First-principles data

crystal & method & DOS at E_F with SOC [per eV per atom] \\
\hline
alpha-Ta3Ge & DFT-r2SCAN & 0.58 \\